First-principles data

KH in Fm-3m, cubic | DFT-PBEsol | density ρ: 1.537 g cm⁻³ | nearest-neighbor distance averaged over all atoms: 2.788 Å | lattice parameter a: 5.576 Å | average distance from the K site to its 6 nearest neighbors: 2.788 Å; vs experimental value: density = 1.4 g/cm³, a = 5.7 Å (B1)
ArCaCl2 in R-3m, rhombohedral | r²SCAN+rVV10 | magnetization M: 0.00 μ_B/atom
wurtzite BeTe | DFT-PBEsol | volume: 22.1 Å^3/atom
WCrN in P4/nmm, tetragonal, +1% uniaxial strain along [110] | DFT-PBE | volume: 10.8 Å^3/atom
Ba2CdP2 in Cmc2_1, orthorhombic | DFT (r2SCAN) | density ρ: 4.84 g cm⁻³ | energy relative to competing phases: -57 meV atom⁻¹ | E_coh: 3.47 eV atom⁻¹
Pb2MgCdO6 in R3, rhombohedral | hybrid DFT (HSE06) | calculated minimum direct energy gap: 1.79 eV
Li3BN2 in P42/mnm, Ge substituting for B, 1 in 4 | DFT-PBEsol (remark: doubtful) | net spin magnetisation per cell: 0.216 Bohr magnetons | maximum local spin moment: 0.052 Bohr magnetons
MgGeN2 in R3m, rhombohedral, -1.5% biaxial strain in the (0001) plane | DFT-PBEsol (remark: doubtful) | shortest Ge–neighbor distance in the first coordination shell: 1.754 Å | first-shell Ge bond distance (max.): 1.754 Å
hexagonal close-packed Y | DFT (r2SCAN) | density of states within about 0.2 eV of the Fermi energy: 1.861 states/eV per atom | average Fermi velocity: 2.806 10⁵ m/s | G_VRH: 25.12 GPa | E_Hill: 62.47 GPa | C11: 77.82 GPa | C12: 28.59 GPa; vs experimental value: shear modulus = 25.5 GPa (α), Young's modulus = 63.6 GPa (hcp), C11 = 77.9 GPa (hexagonal, single crystal, 298 K, adiabatic), C12 = 28.5 GPa (single crystal, 300 K)
Mn2Co3NiSi2 in R3m, rhombohedral | DFT (r2SCAN) | magnetization M: 1.38 μ_B/atom
rock-salt CaS in Fm-3m, +0.8% biaxial strain in the (111) plane | DFT-PBEsol | lowest optical phonon frequency at Γ (imaginary shown as negative): 224.4 cm⁻¹ | directionally averaged lattice thermal conductivity κL at 300 K: 25.30 W m⁻¹ K⁻¹ | κ_lat ⊥ c at 300 K: 25.29 W m⁻¹ K⁻¹ | κL along the c axis at 300 K: 25.33 W m⁻¹ K⁻¹ | average lattice thermal conductivity of the isotopically pure crystal at 300 K: 27.17 W m⁻¹ K⁻¹
HgZn2SeTe2 in I-4m2, tetragonal | PET-OMat-S+D3(BJ) (machine-learned potential) | G_VRH: 19.66 GPa | E_Hill: 52.01 GPa | C11: 80.63 GPa | C12: 24.94 GPa | C13: 40.74 GPa | C33: 65.70 GPa
ordered Si0.5Ge0.25Sn0.25 in P3m1, trigonal, -1.5% biaxial strain in the (0001) plane | hybrid DFT (HSE06) | calculated Eg: 0.31 eV
HfSe2 in R-3m, rhombohedral | r²SCAN+D4 | density ρ: 7.06 g cm⁻³ | energy relative to competing phases: 6 meV atom⁻¹; vs experimental value: HfSe2 (P-3m1): density = 7.46 g/cm³
NaPd2H2 in I4/mmm, tetragonal | DFT (r2SCAN) | volume: 13.4 Å^3/atom
Na6SnAs in P321, trigonal | DFT (r2SCAN) | E_form: -0.35 eV atom⁻¹